DFT results

TaMoRh₆ (space group P4/mmm) by r2SCAN -> avg. Bader vol. (Ta) 12.2 Å^3, avg. Bader vol. (Mo) 12.6 Å^3, avg. Bader vol. (Rh) 14.9 Å^3
SrAgBi (space group P63/mmc) by PBEsol -> G 25 GPa, Young's modulus 64 GPa
Ho2SeS2 (space group Immm) by Boltzmann equation in r2SCAN -> relative coherence contribution to the lattice thermal conductivity at 300 K (BTE, r2SCAN) 1.28 %, max/min LTC anisotropy at 300 K (DFT-r2SCAN + BTE) 1.77, lattice thermal conductivity along the least conductive direction at 300 K (BTE, r2SCAN) 4.41 W/(m·K), mode-averaged phonon linewidth normalized by frequency at 300 K with the r2SCAN meta-GGA 1.6 %, κ_l,avg (300 K, phonon BTE, r2SCAN) 6.55 W/(m·K)
Fe2PtNi (space group I4/mmm), (100) surface, 7.3 Å film by HSE06 -> calculated band gap 0.00 eV
K₅SbO₅ (space group C2) by HSE06 -> calculated band gap 2.86 eV
YPtIn4 (space group Cmcm) by r2SCAN -> electric field gradient V_zz at Y 7.64 ×10²¹ V/m², η of the EFG at Y 0.44
Ba₂AuGa₃ (space group Fmmm) by r2SCAN -> CIELAB lightness L* 75, a* value 6, CIE b* 15, CIELAB chroma 16
CuPd(110) on Al2O3(0001) (corundum structure) by r2SCAN+rVV10 (remark: this method failed a lab check: a work of adhesion's change between two substrates) -> work of separation W_sep 1.38 J/m^2, interfacial work of adhesion (bounded above by 2γ of the metal) 1.38 J/m^2, wetting angle 107 degrees